formula; symmetry; system; method; remark; result
HfZr9Zn2; P4/mmm; -; r²SCAN; -; E_form -0.06 eV per atom
In4GaSb5; R3m; -; r²SCAN; -; "lowest zone-center optical phonon frequency (negative if imaginary) 26.78 cm-1; orientation-averaged phonon thermal conductivity at 300 K 11.44 W/(m K); basal-plane (⊥ c) lattice thermal conductivity at T = 300 K 12.01 W/(m K); average lattice thermal conductivity of the isotopically pure crystal at 300 K 11.52 W/(m K)"
Ce2Rh3Si5; Ibam; -; r²SCAN; -; V/N 16.9 Å^3/atom
Mg3WO6; R-3; W monovacancy (V_W), 3b site (0, 0, 0.5); r2SCAN with HSE06 band edges; -; "number of unpaired electrons in the +4 charge state 2; number of unpaired electrons in the +3 charge state 1; number of unpaired electrons in the -1 charge state 1; number of unpaired electrons in the -2 charge state 0.00"
chromium(II) bromide; P42/mnm; -; vdW-DF2; -; maximum site-projected spin moment 3.678 Bohr magnetons
TiFeCo4; F-43m; -; r²SCAN; -; bulk modulus B0 189 GPa
Bi6ThTcO8(NO3)8; Cm; (021) surface; r2SCAN+rVV10; -; surface energy per unit area 0.11 J m⁻²
C3H9Br2ITe; C2/c; -; r²SCAN; -; E_form -0.24 eV per atom
Na2NiMn2O6; C2/m; -; r2SCAN+U; -; V/N 10.8 Å^3/atom
C7H7LaN2O8; P-1; conduction-band electrons; HSE06+SOC; The electrons are so heavy that they may hop rather than move in bands, which the calculation assumes; "Seebeck coefficient α for a doping density of 1e+18/cm³ at 600 K -722 μV K⁻¹; Seebeck coefficient α for a doping density of 1e+19/cm³ at 600 K -524 μV K⁻¹; Seebeck coefficient α for a doping density of 1e+20/cm³ at 600 K -324 μV K⁻¹; Seebeck coefficient α for a doping density of 1e+21/cm³ at 600 K -115 μV K⁻¹"
GeSCl2; Pnna; -; r²SCAN; -; net spin moment 0.00 μB per atom
iron monosilicide; Pm-3m; uniaxially strained by -1.5% along [001]; PET-OMAD-S (machine-learned potential); -; V/N 10.1 Å^3/atom
amorphous Ge51Ta49 oxide; -; -; r2SCAN with HSE06's shift; a learned potential made the glass; "theoretical Tauc optical gap 4.96 eV; index of refraction at 633 nm 1.894"
EuSi2O2N2; P1; -; r²SCAN; -; V/N 12.9 Å^3/atom
Cu2O; Pn-3m; -; r²SCAN; -; VB1–VB2 splitting 0.00 eV
amorphous Si0.59Al0.41O0.568N0.818; -; -; r2SCAN+rVV10; a learned potential made the glass; "mean Born effective charge of aluminum 2.78 e; mean Born effective charge of nitrogen -2.33 e; mean Born effective charge of oxygen -1.96 e; mean Born effective charge of silicon 3.18 e"